Computed values

formula  symmetry  method  energy relative to the P2/m ordering [meV atom⁻¹]
LaY2ScP4  Cmmm, No. 65  r²SCAN  -34.30